Simulation summary

| Formula | Space group | Method | Conventional cell volume [Å³] | Number of formula units Z |
|---|---|---|---|---|
| Rb2MgFeH6 | P-3m1 | hybrid DFT (HSE06) | 149.9 | 1 |